Computed values

Q: What does DFT (PBEsol) give for Mn2Fe5Be6 [No. 166]?
A: The unit cell volume (hexagonal axes, Z = 3) is 349.4 Å³.

Q: What does r2SCAN meta-GGA give for MnTiN [P4/mmm]?
A: The unit cell volume (Z = 3) is 97.74 Å³.

Task: estimate the r2SCAN meta-GGA result for V3Re [No. 65].
Answer: unit cell volume (Z = 2) 107.7 Å³ and volume per atom 13.47 Å³

Task: estimate the DFT (PBEsol) result for In4AlGaAs4Sb2 [No. 5].
Answer: unit cell volume (Z = 2) 678.4 Å³

Q: What does DFT (PBEsol) give for Ti4Pt3 [No. 139]?
A: The unit cell volume (14 atoms) is 216.6 Å³.

Q: What does r2SCAN meta-GGA give for La2NiZnC [P4/mmm]?
A: The unit cell volume (Z = 1) is 105.7 Å³.

Task: estimate the r2SCAN+D3(BJ)-ATM result for Ti2In2N [No. 166].
Answer: unit cell volume (hexagonal axes) 243.9 Å³ and number of atoms in the cell 15

Q: What does HSE06 hybrid DFT give for PbBiO2Cl [Cmcm]?
A: The unit cell volume is 397.4 Å³ and the number of atoms in the cell is 20.

Q: What does DFT (PBE) give for MgYAuPb [No. 216]?
A: The unit cell volume is 379.4 Å³ and the number of atoms in the cell is 16.

Task: estimate the HSE06 hybrid DFT result for ZnNiO2 [I41/amd].
Answer: unit cell volume (Z = 4) 150.9 Å³ and volume per atom 9.430 Å³

Task: estimate the DFT (PBEsol) result for V6CrGe [Pm-3].
Answer: unit cell volume (8 atoms) 102.0 Å³ and volume per atom 12.75 Å³

Task: estimate the r2SCAN+rVV10 result for Mg3Zn2Te5 [No. 119].
Answer: unit cell volume (20 atoms) 624.9 Å³ and volume per atom 31.25 Å³

Task: estimate the PBE+D3(BJ) result for HfTiBr5Cl3 [No. 1].
Answer: unit cell volume 291.6 Å³ and number of formula units Z 1

Q: What does r2SCAN meta-GGA give for V2Ni3Si [No. 166]?
A: The unit cell volume (hexagonal axes) is 631.8 Å³ and the number of atoms in the cell is 54.

Task: estimate the r2SCAN meta-GGA result for yttrium monoaluminate [No. 155].
Answer: unit cell volume (hexagonal axes) 341.0 Å³, number of formula units Z 6 and volume per atom 11.37 Å³

Q: What does r2SCAN meta-GGA give for Rb2AgBiBr6 [No. 225]?
A: The unit cell volume is 1436 Å³, the number of formula units Z is 4 and the volume per atom is 35.90 Å³.

Q: What does PBE0 give for lithium bisulfide [No. 40]?
A: The unit cell volume (12 atoms) is 188.9 Å³.

Q: What does r2SCAN meta-GGA give for zinc monosulfide [No. 156]?
A: The unit cell volume (40 atoms) is 782.8 Å³.

Q: What does CHGNet 0.3.0 (machine-learned potential) give for manganous sulfide [No. 166]?
A: The unit cell volume (hexagonal axes, 6 atoms) is 102.3 Å³ and the volume per atom is 17.06 Å³.

Task: estimate the MACE-MPA-0 (machine-learned potential) result for K2AlBZrO6 [No. 160].
Answer: unit cell volume (hexagonal axes, Z = 3) 489.5 Å³

Q: What does r2SCAN+rVV10 give for MnZnSe2 [No. 115]?
A: The unit cell volume is 91.35 Å³ and the number of atoms in the cell is 4.

Task: estimate the r2SCAN+rVV10 result for Ba2OIF [No. 67].
Answer: unit cell volume (Z = 4) 558.4 Å³

Q: What does DFT (PBEsol) give for BaIr2In5 [Immm]?
A: The unit cell volume (16 atoms) is 373.9 Å³ and the volume per atom is 23.37 Å³.

Q: What does r2SCAN+rVV10 give for B2ONH [No. 12]?
A: The unit cell volume is 197.2 Å³, the number of formula units Z is 4 and the volume per atom is 9.860 Å³.